Calculated properties

| crystal | symmetry | functional | volume of the unit cell (Z = 1) [Å³] |
|---|---|---|---|
| MgLa3N | Pmmm | SevenNet-0 (machine-learned potential) | 140.4 |